First-principles data

r2SCAN+rVV10 shifted to the HSE06 gap gives Rb3NdAc2S6 (C2/m) (remark: 4f levels left out) an onset of direct absorption at 1 per μm of 3.72 eV, a theoretical onset above band gap of 0.18 eV, an onset of direct absorption at 10 per μm of 3.88 eV, a direct absorption at 589 nm of 0.00 per μm and an efficiency of an ideal solar cell 0.5 μm thick by direct absorption of 0.5 %.
r2SCAN predicts that trigonal BiPt2O6 (P-31m, trigonal) has a mean Bader charge (Bi) of 2.17 e, a mean Bader charge (Pt) of 1.72 e and a mean Bader charge (O) of -0.94 e.
r2SCAN+U predicts that orthorhombic SrMnB2O5 (Pbca, orthorhombic) has a mean Bader charge (Sr) of 1.66 e, a mean Bader charge (Mn) of 1.57 e, a mean Bader charge (B) of 2.41 e and a mean Bader charge (O) of -1.61 e.
r2SCAN predicts that orthorhombic KPdPaSe3 (Cmcm, orthorhombic) has a r2SCAN gap without the coupling of 0.63 eV.